Compound & Symmetry & Method & Result \\
\hline
BaSrCa2O2Te2 & P3m1 & PBEsol & volume of the conventional unit cell (8 atoms) 228.0 Å³ \\
Pt₃NbSe₂Te₆ & P3m1 & r2SCAN+rVV10+SOC & volume of the conventional unit cell 299.5 Å³; number of atoms in the cell 12 \\